## Ni (001) on N-terminated TaN (101̄2) (tungsten carbide structure)
r2SCAN+rVV10 results
reversible work per unit area to separate the interface into two free surfaces: 2.91 J/m^2
work of adhesion (capped at twice the metal surface energy): 2.91 J/m^2
contact angle θ: 90 °
metal–substrate distance: 1.46 Å

## film of monoclinic Ga₂Se₃ (010) on cubic BaF₂ (110)
r2SCAN+rVV10 results
work per unit area to separate the interface into two free surfaces: 0.498 J/m^2
shortest film–substrate distance: 1.82 Å
interface dipole barrier: 1.40 eV

## film of rhombohedral YOF (0001) on trigonal ZrSe₂ (0001)
r2SCAN+rVV10 results
work per unit area to separate the interface into two free surfaces: 0.34 J/m^2
shortest film–substrate distance: 3.28 Å
interface dipole barrier: 0.33 eV

## film of rock-salt KI (110) on rhombohedral RbDyO₂ (101̄4), lattice match 2
r2SCAN+rVV10 results
work per unit area to separate the interface into two free surfaces: 0.294 J/m^2
shortest film–substrate distance: 2.72 Å
interface dipole barrier: 0.625 eV